{"formula": "Cs2Ta2Te3Se3", "sg": "P3m1", "xc": "r2SCAN+rVV10", "net magnetization [μB/atom]": 0.0}